Simulation summary

Task: estimate the r²SCAN+U result for Ag3FeV2O8 [C2/c] (at 300 K).
Answer: lattice thermal conductivity along the a axis 1.1 W m-1 K-1, lattice thermal conductivity along [010] 0.95 W m-1 K-1 and c-axis lattice thermal conductivity 0.79 W m-1 K-1